First-principles data

At the HSE06 level, EuCd2P2 (P-3m1) shows an enthalpy of formation of -0.71 eV per atom.
According to r2SCAN, RuRhPd (P4/nmm, no. 129) has a 11 component of the elastic stiffness tensor in Voigt notation of 491 GPa, a 12 component of the elastic stiffness tensor in Voigt notation of 116 GPa, a 13 component of the elastic stiffness tensor in Voigt notation of 179 GPa, a 33 component of the elastic stiffness tensor in Voigt notation of 367 GPa, a 44 component of the elastic stiffness tensor in Voigt notation of 132 GPa and a 66 component of the elastic stiffness tensor in Voigt notation of 98.2 GPa.
According to r²SCAN+U, Sr2CoTaO6 (Fm-3m, no. 225) (T/K = 300) has a median mean free path (MFP) of heat-conducting phonons of 7.3 nm, a median heat-carrier speed of 3.5 km/s and a κ-weighted median phonon relaxation time of 2.1 ps.
According to r2SCAN, the random-alloy phase of Hf0.5Ta0.5B2 (P6/mmm, no. 191) has a volume of 9.5 A^3/atom.
At the HSE06 level, BaAt2·2H2O (C2/c, no. 15) shows a calculated Eg of 3.53 eV.
At the r2SCAN level, MoNiP (Pnma) shows a worst-axis ρ0λ of 14.5 ×10⁻¹⁶ Ω m².
According to r²SCAN+SOC, free carriers (electrons) in PtSnSe (Pca21, no. 29) (remark: The undoped crystal's own electrons and holes change the coefficient by 10 μV/K or more up to 10¹⁸ per cm³ at 600 K and up to 10¹⁹ at 900 K, and the second set's often at heavier doping and lower temperature too. Those values hang on the gap, and on giving electrons and holes the same relaxation time. r2SCAN usually makes a gap too narrow. HSE06 gives these bands a gap of 0.67 eV) has a highest power factor normalised by the relaxation time at 300 K of 8.3 ×10¹⁰ W/(m K² s), a highest power factor normalised by the relaxation time at 600 K of 28 ×10¹⁰ W/(m K² s) and a highest power factor normalised by the relaxation time at 900 K of 55 ×10¹⁰ W/(m K² s).
According to PBEsol, TiV2CN2 (P3m1, no. 156) (in the unit cell of TiW2CN2) has a near-Fermi-level density of states (DOS, window half-width ≈ 0.2 eV) of 0.721 states/eV per atom, a spin polarisation of the electronic states near the Fermi level of -0.03 % and a largest atomic spin magnetic moment of 0.422 Bohr magnetons.
At the r2SCAN level, SrHg2InBi (C2/m, no. 12) shows an enthalpy of formation of -0.40 eV per atom.
At the MACE-MPA-0 (machine-learned potential) level, SrLaFe (Cmcm, no. 63) shows a lowest ω_opt(Γ) (< 0 if imaginary) of 41.46 cm^-1.
At the rVV10 level, CdSiS3 (R-3) shows a bulk elastic modulus of 73 GPa.
According to HSE06, LiHg2InTe4 (I-4) has a calculated Eg of 1.20 eV.